BaTaS3 (space group P63/mmc) by PBEsol + SOC => λ 0.49, relative contribution of the three lowest phonon branches to λ 9 %, superconducting transition temperature 0.90 K, superconducting Tc from anisotropic theory 0.97 K, McMillan T_c 1.1 K, Allen–Dynes T_c 1.1 K
PdCeI6 (space group P-31m) by r2SCAN+rVV10 => principal component of the electric field gradient at the iodine site 38.3 ×10²¹ V/m², EFG asymmetry (I) 0.51, abs(C_Q) for I 637 MHz, maximum iodine nuclear quadrupole resonance (NQR) frequency 183 MHz
CeB2C2 (space group P4/mbm) by DFT (r2SCAN) => magnetic moment per atom 0.00 μ_B/atom
YFeCoB2 (space group I-4m2), (103) surface, ending in Fe over YB2 by DFT (r2SCAN) => WF 4.01 eV
MoUO5 (space group Pcca) by r2SCAN+U => C11 316 GPa, C12 62.8 GPa, C13 130 GPa, C22 348 GPa, C23 56.2 GPa, C33 319 GPa
Fe2VP3O12 (space group C2/c) by r2SCAN+U => Fe root mean square displacement (1D RMSD) at 0 K 0.040 Å, V root mean square displacement (1D RMSD) at 0 K 0.040 Å, P root mean square displacement (1D RMSD) at 0 K 0.039 Å, O root mean square displacement (1D RMSD) at 0 K 0.060 Å
C7H19Cl2N3OPtS (space group Cc) by r2SCAN+rVV10 => n(N 2p) per atom summed over filled states 3.5, nitrogen 2p band centre (filled states only, valence band top at zero) -4.58 eV, n(H 1s) per atom summed over filled states 0.6, hydrogen 1s band centre (filled states only, valence band top at zero) -5.63 eV, n(Pt 5d) per atom summed over filled states 8.6, platinum 5d band centre (filled states only, valence band top at zero) -2.13 eV
Ni2LaAs2 (space group I4/mmm), (001) in-plane biaxial strain of +1.5% by DFT (r2SCAN) => calculated electronic band gap 0.00 eV
orthorhombic ZnSiN2 (space group Pna21), carriers: electrons by HSE06 with spin-orbit coupling where it matters, over all directions => m_e* 0.36 m_0
Sr4RaO5 (space group C2/m) by DFT (PBEsol) => calculated lowest direct bandgap 2.777 eV
GdY7O12 (space group I212121) by DFT (r2SCAN) => n(Gd 5d) per atom summed over filled states 1.2, gadolinium 5d band centre (filled states only, valence band top at zero) -2.05 eV, n(Gd 4f) per atom summed over filled states 7.1, gadolinium 4f band centre (filled states only, valence band top at zero) -1.75 eV, n(Y 4d) per atom summed over filled states 1.2, yttrium 4d band centre (filled states only, valence band top at zero) -2.03 eV
Zr3Ni3InGeBi (space group Cm), temperature: 300 by Boltzmann equation in PET-MAD, on a structure that the potential relaxed and DFT didn't => wave-like tunneling fraction of κ_L at 300 K from the Boltzmann transport equation with a machine learning potential 2.12 %, 4-phonon scattering normalised by total scattering for heat-transporting modes at 300 K (phonon Boltzmann equation, MLFF) 2.7 %, mean free path above which phonons carry half of the heat at 300 K (Boltzmann transport, machine-learned potential) 51.8 nm, phonon thermal conductivity along a at 300 K from the BTE with MLIP force constants 6.10 W/m-K, κ_L along b at 300 K (BTE, MLIP) 6.19 W/m-K, lattice contribution to the c-axis thermal conductivity at 300 K from Boltzmann transport theory with a machine learning potential (MLP) 7.64 W/m-K